Nb1 Ta1 W6 [P4/mmm, tetragonal] by MACE-MPA-0 (machine-learned potential) -> bulk modulus K 348 GPa
CaZn2As2 [P-3m1], La on Ca's site, in the growth that favours it most by r2SCAN with HSE06 band edges -> formation energy for E_F in the middle of the band gap 0.28 eV
NiMnN2 [I-42d] by r²SCAN -> shear modulus G 46.5 GPa, elastic modulus 128 GPa, Poisson ratio (ν) 0.38, mass per unit volume 5.74 g cm⁻³, bulk modulus 178 GPa, universal anisotropy 0.51
BaGe7P12 [R-3], (02-21) surface, ending in P over Ge and, on the other side, ending in P over P by r²SCAN -> mean specific surface energy 0.72 J/m², mean tensile surface stress τ (in-plane average) 0.4 N/m